Calculated properties

crystal  space group  theory  result
Cs3RbTeHI  I4mm  PBEsol+D3(BJ)  cell volume 569.3 Å³; number of formula units Z 2
rhombohedral Cd2Zn3STe4  R3m  HSE06  volume of the conventional unit cell (hexagonal axes) 886.5 Å³; number of formula units Z 3
Pd6BiTe2  I4mm  r²SCAN+rVV10+SOC  conventional cell volume 347.7 Å³; number of formula units Z 2; volume per atom 19.32 Å³
HfTaC2  P-6m2  r2SCAN  unit cell volume (Z = 1) 55.12 Å³
hexagonal scandium monoselenide (ScSe)  P6_3/mmc  PBEsol  unit cell volume 79.35 Å³; number of formula units Z 2
Cd2SiS4  Fddd  r2SCAN  volume of the unit cell (Z = 8) 1268 Å³; volume per atom 22.64 Å³
tetragonal Pr2Ni2In  P4/mbm  r2SCAN  cell volume (Z = 2) 219.7 Å³
tetragonal MnCo  P4/mmm  r2SCAN  unit cell volume 97.44 Å³; number of formula units Z 4
orthorhombic Ho4Ga2AlSi2  Amm2  r2SCAN  unit-cell volume (36 atoms) 765.7 Å³; volume per atom 21.27 Å³
rhombohedral MgHfP2  R-3m  r2SCAN  conventional cell volume (hexagonal axes) 224.8 Å³; number of formula units Z 3
orthorhombic Bi4O4TeSe  Cmmm  PBEsol  unit cell volume (20 atoms) 381.7 Å³
monoclinic In4S3Se3  P2/m  r²SCAN+D3(BJ)  conventional cell volume (10 atoms) 243.0 Å³
L12 ScPd3  Pm-3m  MACE-MPA-0 (machine-learned potential)  unit cell volume 65.64 Å³; number of formula units Z 1
Ta4HgSe2  I4/mmm  r²SCAN+rVV10  volume of the conventional unit cell (Z = 2) 282.2 Å³; volume per atom 20.16 Å³
cubic ZrAu2Al  Fm-3m  r2SCAN  cell volume V 288.7 Å³; number of formula units Z 4; volume per atom 18.04 Å³
VW3Si4  Pmm2  PBEsol  unit cell volume (8 atoms) 114.3 Å³